- Ag2CuSiSe4 (I-42m, tetragonal): optPBE-vdW unit cell volume 391.2 Å³, number of formula units Z 2
- Ga2NP (Pm): r²SCAN unit cell volume (Z = 4) 252.5 Å³
- Hg2Zn3S4Se (R3m, rhombohedral): r2SCAN+SOC unit cell volume (hexagonal axes) 676.2 Å³, number of atoms in the cell 30
- infinite-layer CaFeO2 (P4/mmm, tetragonal): PBE unit cell volume 47.77 Å³, number of formula units Z 1, volume per atom 11.94 Å³
- NiMnS4 (C2/m): r2SCAN+rVV10 unit cell volume 206.9 Å³, number of atoms in the cell 12
- NaLiCuAs (Ama2, orthorhombic): PET-MAD-S 1.6 (machine-learned potential) unit cell volume 294.0 Å³, number of atoms in the cell 16
- InV5O8 (C2/m, monoclinic): r²SCAN unit cell volume 714.6 Å³, number of formula units Z 4
- Ca2Zn3O5 (R-3m, rhombohedral): rigid-ion Morse (force field) unit cell volume (hexagonal axes, Z = 3) 323.8 Å³
- Pt5InSi (P4/mmm): MACE-MPA-0 (machine-learned potential) unit cell volume 113.3 Å³, number of atoms in the cell 7
- Ca2Hf3ZrIr4 (C222, orthorhombic): LDA unit cell volume 418.9 Å³, number of formula units Z 2, volume per atom 20.95 Å³
- CaSn2 (P-3m1, trigonal): SG4 unit cell volume 87.94 Å³, number of atoms in the cell 3
- AuCu3Li4 (P4/mmm, tetragonal): SG4 unit cell volume (8 atoms) 104.0 Å³
- BaCdMnZn2As2O2 (I4mm, tetragonal): SevenNet-0 (machine-learned potential) unit cell volume 336.8 Å³, number of atoms in the cell 18
- LiAgGa2S4 (I-4): PET-OMAD-S+D3(BJ) (machine-learned potential) unit cell volume 313.3 Å³, number of formula units Z 2
- Ta (Im-3m): SevenNet-0 (machine-learned potential) unit cell volume 36.61 Å³, number of atoms in the cell 2
- SrPt2Al (R-3m, rhombohedral): optB88-vdW unit cell volume (hexagonal axes, 12 atoms) 266.5 Å³